Calculated properties

Calculations on YO(NO3) in #54 with r²SCAN+rVV10 yield a conventional cell volume of 272.9 Å³ and a number of atoms in the cell of 24. Calculations on ZnBH5 in #15 with r²SCAN yield a cell volume of 231.3 Å³ and a number of formula units Z of 4. With r²SCAN, we obtain for ZnGeN2 in R-3m a unit-cell volume (hexagonal axes) of 114.3 Å³ and a number of atoms in the cell of 12. Calculations on KEuO2 in #166 with MS-PBEl yield a volume of the unit cell (hexagonal axes) of 208.6 Å³ and a number of atoms in the cell of 12. Calculations on CoPd2Ni in #123 with HSE06 (remark: doubtful: it relaxed to a cell whose proportions differ from the given one's by over 8%) yield a cell volume V (4 atoms) of 54.90 Å³. Calculations on CaAuO2 in #12 with HSE06 yield a cell volume V of 226.7 Å³ and a number of atoms in the cell of 16. With PBEsol, we obtain for TiRhCoGa in #119 a conventional cell volume of 104.0 Å³ and a number of atoms in the cell of 8. With SevenNet-l3i5 (machine-learned potential), we obtain for SmCo2Al3 in #191 a conventional cell volume (Z = 1) of 96.80 Å³ and a volume per atom of 16.13 Å³. Calculations on AuCd-type MoIr with PBEsol yield a cell volume of 58.09 Å³, a number of atoms in the cell of 4 and a volume per atom of 14.52 Å³. With r²SCAN, we obtain for RbSeO2F in P21/m a cell volume V of 201.1 Å³ and a number of atoms in the cell of 10. With SG4, we obtain for TiWSi2C4 in P3m1 a conventional cell volume of 91.52 Å³ and a number of atoms in the cell of 8. With HSEsol, we obtain for RuPt in #51 a cell volume V (Z = 2) of 55.55 Å³.